Calculated properties

Calculations on Mg₂PdO₄ (Cmmm) (wavelength: 193) with HSE06 with independent particles yield a HSE06 absorption coefficient at 193 nm of 95.69 per μm, an ε∞ (HSE06-IPA) of 4.67 and an Abbe number νd calculated with HSE06 bands of 14.8.